HfNbCS in P-6m2 / DFT (r2SCAN) / volume of the unit cell: 113.9 Å³ / number of atoms in the cell: 8
Sc2Pt4Cu2B in I4/mmm / SevenNet-0 (machine-learned potential) / unit cell volume (18 atoms): 264.9 Å³
GaAl2N3 in P3m1 / DFT (r2SCAN) / volume of the conventional unit cell (Z = 2): 128.8 Å³
Hf3As4P2S6 in C2/m / r²SCAN+rVV10 / unit cell volume (Z = 2): 703.2 Å³ / volume per atom: 23.44 Å³
α-Ti in P63/mmc / RPBE / unit-cell volume (2 atoms): 35.97 Å³ / volume per atom: 17.98 Å³
VO2 (vanadium(IV) oxide) in I4_1/amd / PET-OMat-S (machine-learned potential) / cell volume V (Z = 4): 136.9 Å³
AgAlGeS4 in C2 / PET-OMAD-S (machine-learned potential) / volume of the unit cell: 919.9 Å³ / number of formula units Z: 6
ZrVS2Se2 in P-3m1 / rev-vdW-DF2 / conventional cell volume: 127.0 Å³ / number of formula units Z: 1 / volume per atom: 21.16 Å³
rock-salt europium monosulfide in Fm-3m / hybrid DFT (HSE06) / unit cell volume: 213.2 Å³ / number of formula units Z: 4
NaI (sodium iodide) in Fm-3m / DFT (PBE) / volume of the unit cell: 279.0 Å³ / number of atoms in the cell: 8 / volume per atom: 34.88 Å³
K13Fe4O17 in P-1 / r²SCAN+U / unit cell volume (Z = 1): 597.7 Å³
Gd3Sc3IrPd2 in P-62m / DFT (PBE) / unit-cell volume (Z = 1): 208.3 Å³
C17H15N3O3 in Cc / r²SCAN+rVV10 / unit cell volume: 1391 Å³ / number of atoms in the cell: 152
(SO2)(SOF2) in P-1 / r²SCAN+D4 / volume of the conventional unit cell (14 atoms): 239.7 Å³
RbMn2CuP2 in P4/nmm / r²SCAN+rVV10 / unit cell volume: 228.5 Å³ / number of formula units Z: 2
NaCl-type lithium bromide / MS2 / unit cell volume: 160.3 Å³ / number of atoms in the cell: 8
CaAlSb in I4/mmm / DFT (LDA) / unit-cell volume: 283.7 Å³ / number of atoms in the cell: 12
Y12AlSn3 in P4/mmm / DFT (r2SCAN) / unit cell volume: 448.3 Å³ / number of atoms in the cell: 16
NiPt2 in I4/mmm / DFT (r2SCAN) / conventional cell volume (6 atoms): 83.22 Å³
phase III nitrate of potash / DFT (PBEsol) / unit-cell volume (hexagonal axes, Z = 3): 229.8 Å³
LiBa2AgBr6 in R3 / vdW-DF / cell volume V (hexagonal axes): 1032 Å³ / number of atoms in the cell: 30
arsenopyrite (iron sulfarsenide) / DFT (r2SCAN) / unit cell volume (Z = 4): 170.6 Å³
rock-salt lutetium monoselenide in Fm-3m / DFT (PBE) / volume of the conventional unit cell (8 atoms): 180.0 Å³
Sr8RhPa3F44 in P1 / DFT (r2SCAN) / cell volume V: 897.7 Å³ / number of atoms in the cell: 56
ordered Zr0.5Ti2.5S4 in Cmmm / DFT (r2SCAN) / unit cell volume (28 atoms): 480.5 Å³
Sr2LuWO6 in C2/m / r²SCAN+U / volume of the conventional unit cell (Z = 2): 273.6 Å³
Sn2Sb12P7 in P-3 / DFT (r2SCAN) / conventional cell volume: 1252 Å³ / number of atoms in the cell: 42
ordered PbS0.2Te0.8 in C2/m / PET-MAD-S 1.6 (machine-learned potential) / conventional cell volume (20 atoms): 666.0 Å³ / volume per atom: 33.30 Å³
Na4OI2 in I4/mmm / hybrid DFT (HSE06) / cell volume: 347.9 Å³ / number of atoms in the cell: 14 / volume per atom: 24.85 Å³
SnHf3O8 in P3m1 / DFT (PBEsol) / volume of the unit cell (12 atoms): 354.4 Å³
Tl2SrV2O7 in R32 / DFT (r2SCAN) / volume of the unit cell (hexagonal axes): 650.2 Å³ / number of formula units Z: 3
NiSiSe in Pca2_1 / r²SCAN+rVV10 / cell volume: 182.8 Å³ / number of atoms in the cell: 12